Computed values

r²SCAN+rVV10 run on bertrandite (Be4Si2O7(OH)2) finished: unit cell volume = 595.0 Å³, number of atoms in the cell = 68
r2SCAN run on Ga5 Pt1 Sc3 in P-62m finished: unit cell volume = 156.8 Å³, number of atoms in the cell = 9
r²SCAN+D3(BJ) run on Ca2 F2 Te1 in Fmmm finished: unit cell volume (20 atoms) = 383.0 Å³
r2SCAN run on Li3 Mg2 Sb1 Te2 in P3m1 finished: cell volume V (8 atoms) = 212.2 Å³, volume per atom = 26.52 Å³
SevenNet-0 (machine-learned potential) run on Ir1 Np1 Sn1 in P-62m finished: cell volume V (Z = 3) = 191.5 Å³, volume per atom = 21.28 Å³
LDA run on L12 Pt3Ga in Pm-3m finished: volume of the unit cell (4 atoms) = 58.02 Å³
r2SCAN run on As4 B1 Ir1 Si3 in P1 finished: cell volume (Z = 1) = 157.0 Å³
r2SCAN run on SrRuO3 in Imma finished: cell volume (20 atoms) = 243.8 Å³